formula, symmetry, functional, result
Cl6 Fe1 K1 Mn1, "P312, trigonal", r2SCAN+U+rVV10, quadrupole coupling size (Cl) 17.4 MHz; highest NQR line (Cl) 9.72 MHz
lutetium nickelate, "Imma, orthorhombic", r2SCAN+U, quadrupole coupling size (Ni) 6.60 MHz; highest NQR line (Ni) 3.36 MHz
Ge3 La1 Ni1, "Cmmm, orthorhombic", r2SCAN meta-GGA, quadrupole coupling size (Ni) 18.1 MHz; highest NQR line (Ni) 9.05 MHz
Cl1 Ga4 La3, "I4/mcm, tetragonal", r2SCAN meta-GGA, quadrupole coupling size (Cl) 3.10 MHz; highest NQR line (Cl) 1.55 MHz
Ba6AuN, P-31m, r2SCAN+rVV10, quadrupole coupling size (N) 0.091 MHz; highest NQR line (N) 0.068 MHz
Ba3 O6 Rb1 Sb1, "R-3c, rhombohedral", r2SCAN meta-GGA, quadrupole coupling size (Ba) 113 MHz; highest NQR line (Ba) 56.4 MHz; field gradient Vzz (Sb) 0.57 ×10²¹ V/m²; field gradient's asymmetry (Sb) 0.00; quadrupole coupling size (Sb) 7.52 MHz; highest NQR line (Sb) 2.25 MHz
F1 Mn1 Nb1 O3, "P21/m, monoclinic", r2SCAN+U, quadrupole coupling size (Nb) 46.0 MHz; highest NQR line (Nb) 7.56 MHz; field gradient Vzz (F) -5.40 ×10²¹ V/m²; field gradient's asymmetry (F) 0.54
Al3 Cr1 Ge2 La3, "P-62m, hexagonal", r2SCAN meta-GGA, quadrupole coupling size (Cr) 7.72 MHz; highest NQR line (Cr) 3.86 MHz; field gradient Vzz (Al) -2.81 ×10²¹ V/m²; field gradient's asymmetry (Al) 0.23; quadrupole coupling size (Al) 9.97 MHz; highest NQR line (Al) 2.96 MHz
La4HfAs5, I4, r2SCAN+rVV10, quadrupole coupling size (Hf) 1634 MHz; highest NQR line (Hf) 350 MHz
Au1 Mg1 Sr1, "P-62m, hexagonal", r2SCAN meta-GGA, quadrupole coupling size (Mg) 4.24 MHz; highest NQR line (Mg) 1.21 MHz
NaUF5·H2O, "P21/c, monoclinic", r2SCAN+U, quadrupole coupling size (O) 9.02 MHz; highest NQR line (O) 2.46 MHz
Ge4 In1 Sr2 Zn3, "P-4m2, tetragonal", r2SCAN meta-GGA, quadrupole coupling size (In) 116 MHz; highest NQR line (In) 19.3 MHz
Al3 Ga4 Sr2 Zn1, "P-4m2, tetragonal", r2SCAN meta-GGA, quadrupole coupling size (Zn) 8.76 MHz; highest NQR line (Zn) 2.63 MHz
Ga3 Li2 O8 Sb1, "R-3m, rhombohedral", r2SCAN meta-GGA, quadrupole coupling size (Ga) 25.0 MHz; highest NQR line (Ga) 13.2 MHz; field gradient Vzz (Sb) -6.51 ×10²¹ V/m²; field gradient's asymmetry (Sb) 0.00; quadrupole coupling size (Sb) 85.4 MHz; highest NQR line (Sb) 25.6 MHz
Al2 Ge2 Mg1, "P-3m1, trigonal", r2SCAN meta-GGA, quadrupole coupling size (Al) 1.99 MHz; highest NQR line (Al) 0.598 MHz; field gradient Vzz (Ge) 3.06 ×10²¹ V/m²; field gradient's asymmetry (Ge) 0.00; quadrupole coupling size (Ge) 14.5 MHz; highest NQR line (Ge) 2.41 MHz
Cu1 Hf1 Pd1 Si2, "I-4m2, tetragonal", r2SCAN meta-GGA, quadrupole coupling size (Cu) 8.72 MHz; highest NQR line (Cu) 4.36 MHz; field gradient Vzz (Si) 0.49 ×10²¹ V/m²; field gradient's asymmetry (Si) 1